With DFT-r2SCAN, we obtain for YNiGe (Pnma) a unit cell volume of 211.6 Å³ and a number of formula units Z of 4.